Simulation summary

We ran r²SCAN+rVV10 on BaPm2F8 (space group C2/m) and found that its cell volume V is 324.5 Å³ and its number of formula units Z is 2.

When B6P3NSb2 (space group P3m1, No. 156) is calculated with MACE-MPA-0 (machine-learned potential), the cell volume is 154.1 Å³, the number of atoms in the cell is 12 and the volume per atom is 12.84 Å³.

We ran DFT (PBEsol) on rock-salt ScP (space group Fm-3m) and found that its cell volume is 144.8 Å³, its number of atoms in the cell is 8 and its volume per atom is 18.10 Å³.

We ran r²SCANh on LiLu5Ti2O12 (space group P-1, No. 2) and found that its unit cell volume (40 atoms) is 454.8 Å³ and its volume per atom is 11.37 Å³.